Simulation summary

r2SCAN gives Gd5Y11O24 (P1) an electron DOS mass m_de of 0.52 m₀, an effective density of states in the conduction band at 300 K of 9.4e+18 cm^-3, a spacing of the two lowest conduction bands in the spin channel of the CBM of 0.40 eV, a separation between the spin-up and spin-down conduction band minima of 0.02 eV, an effective hole mass of 6.5 m₀ and a m_h* (DOS) of 4.9 m₀.
r2SCAN+rVV10 predicts that HgGaSCl (P3m1) has an electron DOS mass m_de of 0.26 m₀, an effective density of states in the conduction band at 300 K of 3.4e+18 cm^-3, an energy offset of the second conduction band from the first of 2.27 eV, an effective hole mass of 0.63 m₀, a m_h* (DOS) of 1.1 m₀ and a N_v at 300 K of 2.8e+19 cm^-3.
r2SCAN+U+rVV10 gives Na2MnBr2Cl2 (Cmmm) an electron DOS mass m_de of 5.2 m₀, an effective density of states in the conduction band at 300 K of 3e+20 cm^-3, a spacing of the two lowest conduction bands in the spin channel of the CBM of 0.34 eV, an effective hole mass of 1.5 m₀, a m_h* (DOS) of 5.8 m₀ and a N_v at 300 K of 3.5e+20 cm^-3.
r2SCAN predicts that ZnH2C4O4 (C2/c) has an electron DOS mass m_de of 7.8 m₀, an effective density of states in the conduction band at 300 K of 5.5e+20 cm^-3, an energy offset of the second conduction band from the first of 0.08 eV, an effective hole mass of 10 m₀, a m_h* (DOS) of 15 m₀ and a N_v at 300 K of 1.4e+21 cm^-3.
r2SCAN gives NH4CsF2 (Pnma) an electron DOS mass m_de of 0.52 m₀, an effective density of states in the conduction band at 300 K of 9.4e+18 cm^-3, an energy offset of the second conduction band from the first of 0.65 eV, an effective hole mass of 9.7 m₀, a m_h* (DOS) of 12 m₀ and a N_v at 300 K of 1e+21 cm^-3.
r2SCAN+rVV10 predicts that C14H13IN2O3 (P-1) has an electron DOS mass m_de of 8.6 m₀, an effective density of states in the conduction band at 300 K of 6.3e+20 cm^-3, an energy offset of the second conduction band from the first of 0.02 eV, an effective hole mass of 4.5 m₀, a m_h* (DOS) of 6.2 m₀ and a N_v at 300 K of 3.9e+20 cm^-3.
r2SCAN+rVV10 predicts that C16H10F4O2S2 (C2/c) has an electron DOS mass m_de of 8.1 m₀, an effective density of states in the conduction band at 300 K of 5.8e+20 cm^-3, an energy offset of the second conduction band from the first of 0.00 eV, an effective hole mass of 4.0 m₀, a m_h* (DOS) of 9.1 m₀ and a N_v at 300 K of 6.8e+20 cm^-3.
r2SCAN gives LaYPdSe3 (P21/m) an electron DOS mass m_de of 0.55 m₀, an effective density of states in the conduction band at 300 K of 1e+19 cm^-3, an energy offset of the second conduction band from the first of 0.33 eV, an effective hole mass of 1.4 m₀, a m_h* (DOS) of 1.8 m₀ and a N_v at 300 K of 5.8e+19 cm^-3.
r2SCAN predicts that Ag5VO4F2 (Amm2) has an electron DOS mass m_de of 1.6 m₀, an effective density of states in the conduction band at 300 K of 5.2e+19 cm^-3, an energy offset of the second conduction band from the first of 1.43 eV, an effective hole mass of 2.4 m₀, a m_h* (DOS) of 5.7 m₀ and a N_v at 300 K of 3.5e+20 cm^-3.
r2SCAN predicts that SrNb2O6 (Pbam) has an electron DOS mass m_de of 1.1 m₀, an effective density of states in the conduction band at 300 K of 2.8e+19 cm^-3, an energy offset of the second conduction band from the first of 0.23 eV, an effective hole mass of 2.4 m₀, a m_h* (DOS) of 3.2 m₀ and a N_v at 300 K of 1.4e+20 cm^-3.
r2SCAN+U predicts that SrLaMnWO6 (I-4) has an electron DOS mass m_de of 4.9 m₀, an effective density of states in the conduction band at 300 K of 2.7e+20 cm^-3, a spacing of the two lowest conduction bands in the spin channel of the CBM of 0.00 eV, an effective hole mass of 4.3 m₀, a m_h* (DOS) of 6.2 m₀ and a N_v at 300 K of 3.9e+20 cm^-3.
r2SCAN+U gives ZnCr2TiO6 (R3) an electron DOS mass m_de of 9.0 m₀, an effective density of states in the conduction band at 300 K of 6.7e+20 cm^-3, a spacing of the two lowest conduction bands in the spin channel of the CBM of 0.00 eV, a separation between the spin-up and spin-down conduction band minima of 0.01 eV, an effective hole mass of 5.6 m₀ and a m_h* (DOS) of 5.8 m₀.
r2SCAN+rVV10 gives FrFeS2 (C2/c) an electron DOS mass m_de of 5.4 m₀, an effective density of states in the conduction band at 300 K of 3.2e+20 cm^-3, a spacing of the two lowest conduction bands in the spin channel of the CBM of 0.05 eV, an effective hole mass of 1.5 m₀, a m_h* (DOS) of 2.1 m₀ and a N_v at 300 K of 7.8e+19 cm^-3.
r2SCAN+rVV10 gives CsMnSe2 (C2/c) an electron DOS mass m_de of 4.6 m₀, an effective density of states in the conduction band at 300 K of 2.4e+20 cm^-3, a spacing of the two lowest conduction bands in the spin channel of the CBM of 0.02 eV, an effective hole mass of 1.9 m₀, a m_h* (DOS) of 3.4 m₀ and a N_v at 300 K of 1.5e+20 cm^-3.
r2SCAN predicts that Sr(BF4)Br (Pmn21) has an electron DOS mass m_de of 0.53 m₀, an effective density of states in the conduction band at 300 K of 9.6e+18 cm^-3, an energy offset of the second conduction band from the first of 0.30 eV, an effective hole mass of 1.3 m₀, a m_h* (DOS) of 8.4 m₀ and a N_v at 300 K of 6.1e+20 cm^-3.
r2SCAN predicts that SrMo2O4(AsO4)2 (P21/c) has an electron DOS mass m_de of 5.1 m₀, an effective density of states in the conduction band at 300 K of 2.9e+20 cm^-3, an energy offset of the second conduction band from the first of 0.00 eV, an effective hole mass of 10 m₀, a m_h* (DOS) of 14 m₀ and a N_v at 300 K of 1.2e+21 cm^-3.
r2SCAN predicts that SrMg3TiN4 (Cm) has an electron DOS mass m_de of 4.0 m₀, an effective density of states in the conduction band at 300 K of 2e+20 cm^-3, an energy offset of the second conduction band from the first of 0.36 eV, an effective hole mass of 1.6 m₀, a m_h* (DOS) of 3.3 m₀ and a N_v at 300 K of 1.5e+20 cm^-3.
r2SCAN+rVV10 predicts that PuCl4 (P2/c) has an electron DOS mass m_de of 8.2 m₀, an effective density of states in the conduction band at 300 K of 5.9e+20 cm^-3, a spacing of the two lowest conduction bands in the spin channel of the CBM of 0.00 eV, a separation between the spin-up and spin-down conduction band minima of 1.13 eV, an effective hole mass of 5.1 m₀ and a m_h* (DOS) of 3.7 m₀.
r2SCAN+U gives pyroxene CaMnGe2O6 an electron DOS mass m_de of 0.40 m₀, an effective density of states in the conduction band at 300 K of 6.3e+18 cm^-3, a spacing of the two lowest conduction bands in the spin channel of the CBM of 1.84 eV, an effective hole mass of 3.7 m₀, a m_h* (DOS) of 5.8 m₀ and a N_v at 300 K of 3.5e+20 cm^-3.
r2SCAN predicts that KScF4 (C2/m) has an electron DOS mass m_de of 7.5 m₀, an effective density of states in the conduction band at 300 K of 5.2e+20 cm^-3, an energy offset of the second conduction band from the first of 0.25 eV, an effective hole mass of 17 m₀, a m_h* (DOS) of 20 m₀ and a N_v at 300 K of 2.2e+21 cm^-3.
r2SCAN gives Fr2Sn(NH2)6 (P-3) an electron DOS mass m_de of 0.35 m₀, an effective density of states in the conduction band at 300 K of 5.1e+18 cm^-3, an energy offset of the second conduction band from the first of 2.02 eV, an effective hole mass of 3.1 m₀, a m_h* (DOS) of 6.1 m₀ and a N_v at 300 K of 3.8e+20 cm^-3.
r2SCAN predicts that RbB3H8 (Cmcm) has an electron DOS mass m_de of 1.8 m₀, an effective density of states in the conduction band at 300 K of 5.9e+19 cm^-3, an energy offset of the second conduction band from the first of 0.00 eV, an effective hole mass of 2.5 m₀, a m_h* (DOS) of 3.2 m₀ and a N_v at 300 K of 1.5e+20 cm^-3.
r2SCAN predicts that Cs2RbEuF6 (P21/c) has an electron DOS mass m_de of 24 m₀, an effective density of states in the conduction band at 300 K of 3e+21 cm^-3, a spacing of the two lowest conduction bands in the spin channel of the CBM of 0.00 eV, a separation between the spin-up and spin-down conduction band minima of 3.73 eV, a m_h* (DOS) of 32 m₀ and a N_v at 300 K of 4.5e+21 cm^-3.
r2SCAN+U+rVV10 predicts that LiVH4P4O14 (P-1) has an electron DOS mass m_de of 22 m₀, an effective density of states in the conduction band at 300 K of 2.6e+21 cm^-3, a spacing of the two lowest conduction bands in the spin channel of the CBM of 1.23 eV, an effective hole mass in the layer plane of 42 m₀, a m_h* (DOS) of 20 m₀ and a N_v at 300 K of 2.2e+21 cm^-3.